Calculated properties

We ran DFT-r2SCAN on a (213̄0)-oriented Pr₄NS₃Cl₃ surface (space group P6₃mc, hexagonal) (Cl (out of SCl) termination above SCl (out of PrNSCl), a half-occupied layer of Pr, a half-occupied layer of Pr, SCl, a half-occupied layer of Pr, PrN (out of PrNSCl), S (out of SCl) and SCl, from the bulk band edges) (remark: 4f levels left out) and found that its surface electron affinity is 2.62 eV. When IrAs₃(100) (Im3̄) covered by CdZnTe₂(001) (P4̄m2) [zincblende (100)] is calculated with r2SCAN+rVV10, the work of separation (WoS) is 0.68 J/m^2, the minimum interfacial distance is 2.63 angstrom and the interface dipole barrier is -0.11 eV. We ran HISS on MgPdGa (space group P21/c) and found that its calculated band gap is 0.00 eV. We ran DFT-r2SCAN on EuIr4In2Ge4 (space group I-42m) (at 600 K) and found that its third-order anharmonic force in classically sampled thermal configurations as a percent of the harmonic force is 23, its four-phonon scattering as a percentage of all scattering of heat-carrying phonons is 9 and its 100 × κ_C/(κ_P + κ_C) is 12. When Nd₂V₂O₄(SeO₃)₄·H₂O (space group C2/c, monoclinic) is calculated with DFT-r2SCAN, the occupation n_4p per Se atom is 2.1, the mean energy of the filled selenium 4p states measured from the valence band edge is -4.71 eV, the occupation n_2p per O atom is 4.8 and the mean energy of the filled oxygen 2p states measured from the valence band edge is -2.58 eV. We ran r2SCAN+rVV10 on In₂NbBr₄Cl₂ (space group C2/m, monoclinic) and found that its m* of holes at 16° from the a-axis is 1.1 m₀, its m*_h,b is 3.0 m₀ and its m_h at 16° to the (001) plane normal is 3.9 m₀. When TlCdBiCl₆ (space group P312, trigonal) is calculated with DFT-r2SCAN, the min. optical phonon freq. at Γ (imag. as negative) is 25.29 1/cm, the ⟨ε_∞⟩ is 3.401, the long-wavelength index of refraction (isotropic average) is 1.844 and the n_e − n_o is -0.079. We ran r2SCAN+rVV10 on Ba2CeInSe5 (space group Cmc21) and found that its volume per atom is 30.6 Å^3/atom. When Ba₅SrO₆ (space group C2/m, monoclinic) is calculated with DFT-r2SCAN, the slope of E_g(T) at 300 K from lattice expansion alone is 0.11 meV/K, the implicit (lattice dilation) part of the zero-point bandgap correction is 16 meV and the thermal expansion contribution to the band gap renormalization at 300 K (including zero-point expansion) is 39 meV. We ran DFT-r2SCAN on barium pyroborate (space group P1̄, triclinic) and found that its ε_s is 9.2. We ran DFT-r2SCAN on Ac4O2S3F2 (space group P-3m1) and found that its volume per atom is 21.9 Å^3/atom. We ran r2SCAN+rVV10 on Ag2PbInCl8 (space group P2/m) and found that its shortest In–Cl bond length is 2.51 angstrom, its shortest Ag–Cl bond length is 2.57 angstrom and its shortest Pb–Cl bond length is 2.80 angstrom. We ran r2SCAN+rVV10 shifted to the HSE06 gap on Ba₃SiO (space group Imma, orthorhombic) and found that its refractive index at 589 nm for light polarized along a is 2.93, its b-axis refractive index at 589 nm is 3.30 and its n (E ∥ c, λ = 589 nm) is 3.71. When Al(Zr)–Mg(Zr) in monoclinic zirconium oxide is calculated with DFT-HSE06 (remark: the host may rearrange around Al_Zr–Mg_Zr(0); the host may rearrange around Al_Zr–Mg_Zr(-1)), the trap level E_t − E_v (0/-1) is 0.98 eV and the trap depth E_c − E_t (0/-1) is 4.23 eV. We ran vdW-DF3-opt2 on NaAgCdSnS₄ (space group I4̄, tetragonal) and found that its formation energy is -0.63 eV atom⁻¹. When Y₃Ga₅HfO₁₄ (space group P321, trigonal) is calculated with DFT-r2SCAN, the hole effective mass in the ab plane is 44 m₀ and the effective hole mass along the crystallographic c axis is 1.6 m₀.